Simulation summary

crystal & symmetry & functional & remark & result & measured \\
\hline
Y2Pt9Zn & P4/mmm & r²SCAN & - & energy above hull (E_hull) 9 meV atom⁻¹; E_coh 5.89 eV/atom; density of states at the Fermi level 0.72 per eV per atom; Sommerfeld constant without mass enhancement 20.5 mJ/(mol K²); theoretical density 16.87 g/cm³; formation energy with SOC -0.780 eV/atom & - \\
tetragonal BaSrMg2Si2 & P4mm & r²SCAN & - & energy above hull (E_hull) 9 meV atom⁻¹; E_coh 3.23 eV/atom; density of states at the Fermi level 0.06 per eV per atom; Sommerfeld constant without mass enhancement 0.84 mJ/(mol K²); theoretical density 3.35 g/cm³ & - \\
orthorhombic VWRhPt & Pmmm & r²SCAN & - & energy above hull (E_hull) 66 meV atom⁻¹; E_coh 6.31 eV/atom; density of states at the Fermi level 0.50 per eV per atom; Sommerfeld constant without mass enhancement 4.68 mJ/(mol K²); theoretical density 15.47 g/cm³; formation energy with SOC -0.367 eV/atom & - \\
cubic Y3GaC & Pm-3m & r²SCAN & - & energy above hull (E_hull) 8 meV atom⁻¹; E_coh 5.17 eV/atom; density of states at the Fermi level 0.07 per eV per atom; Sommerfeld constant without mass enhancement 0.85 mJ/(mol K²); theoretical density 5.06 g/cm³ & - \\
triclinic Mn3Co & P-1 & r²SCAN & - & energy above hull (E_hull) 96 meV atom⁻¹; E_coh 3.68 eV/atom; density of states at the Fermi level 0.55 per eV per atom; Sommerfeld constant without mass enhancement 5.16 mJ/(mol K²); theoretical density 7.17 g/cm³ & - \\
cubic RbLi4Ag3Cl12 & Im-3 & r²SCAN & - & energy above hull (E_hull) 24 meV atom⁻¹; E_coh 2.86 eV/atom; density of states at the Fermi level 0.74 per eV per atom; Sommerfeld constant without mass enhancement 35.0 mJ/(mol K²); theoretical density 3.31 g/cm³ & - \\
tetragonal Ni4PdPt3 & P4mm & r²SCAN & - & energy above hull (E_hull) 24 meV atom⁻¹; E_coh 5.05 eV/atom; density of states at the Fermi level 0.92 per eV per atom; Sommerfeld constant without mass enhancement 17.36 mJ/(mol K²); theoretical density 14.75 g/cm³; formation energy with SOC -0.076 eV/atom & - \\
tetragonal TaWIr6 & P4/mmm & r²SCAN & - & energy above hull (E_hull) 31 meV atom⁻¹; E_coh 7.86 eV/atom; density of states at the Fermi level 0.38 per eV per atom; Sommerfeld constant without mass enhancement 7.20 mJ/(mol K²); theoretical density 21.5 g/cm³; formation energy with SOC -0.526 eV/atom & - \\
orthorhombic CoNiRh & Imm2 & r²SCAN & - & energy above hull (E_hull) 41 meV atom⁻¹; E_coh 4.92 eV/atom; density of states at the Fermi level 0.97 per eV per atom; Sommerfeld constant without mass enhancement 6.84 mJ/(mol K²); theoretical density 10.21 g/cm³ & - \\
orthorhombic La2YNi2 & Cmmm & r²SCAN & - & energy above hull (E_hull) 78 meV atom⁻¹; E_coh 4.46 eV/atom; density of states at the Fermi level 0.66 per eV per atom; Sommerfeld constant without mass enhancement 7.80 mJ/(mol K²); theoretical density 6.43 g/cm³ & - \\
monoclinic Hf3TaSb & C2/m & r²SCAN & - & energy above hull (E_hull) 102 meV atom⁻¹; E_coh 6.17 eV/atom; density of states at the Fermi level 0.76 per eV per atom; Sommerfeld constant without mass enhancement 9.00 mJ/(mol K²); theoretical density 13.3 g/cm³; formation energy with SOC -0.253 eV/atom & - \\
orthorhombic ZrCoP & Pnma & r²SCAN & - & energy above hull (E_hull) 0.0 meV atom⁻¹; E_coh 5.74 eV/atom; density of states at the Fermi level 0.14 per eV per atom; Sommerfeld constant without mass enhancement 0.99 mJ/(mol K²); theoretical density 7.27 g/cm³ & - \\
cubic Ni2Zn3Ge & Fd-3m & r²SCAN & - & energy above hull (E_hull) 13 meV atom⁻¹; E_coh 3.14 eV/atom; density of states at the Fermi level 0.32 per eV per atom; Sommerfeld constant without mass enhancement 4.50 mJ/(mol K²); theoretical density 8.25 g/cm³ & density 7.96 g/cm³ (Ni2SiZn3 type, X-ray density, X-ray diffraction) \\
monoclinic BaPt2Sb2 & P2_1/m & r²SCAN & - & energy above hull (E_hull) 0.0 meV atom⁻¹; E_coh 4.60 eV/atom; density of states at the Fermi level 0.54 per eV per atom; Sommerfeld constant without mass enhancement 6.30 mJ/(mol K²); theoretical density 10.52 g/cm³; formation energy with SOC -0.868 eV/atom & BaPt2Sb2 (monoclinic variant of CaBe2Ge2 type, C2/m): Sommerfeld coefficient 8.6 mJ/(mol K²) (polycrystal) \\
Fe6GeSi & P4/mmm & r²SCAN & - & energy above hull (E_hull) 40 meV atom⁻¹; E_coh 4.67 eV/atom; density of states at the Fermi level 0.72 per eV per atom; Sommerfeld constant without mass enhancement 13.52 mJ/(mol K²); theoretical density 7.77 g/cm³ & - \\
cubic HoTl & Pm-3m & r²SCAN & 4f levels left out & energy above hull (E_hull) 18 meV atom⁻¹; density of states at the Fermi level 0.71 per eV per atom; Sommerfeld constant without mass enhancement 3.32 mJ/(mol K²); theoretical density 11.63 g/cm³; formation energy with SOC -0.479 eV/atom & - \\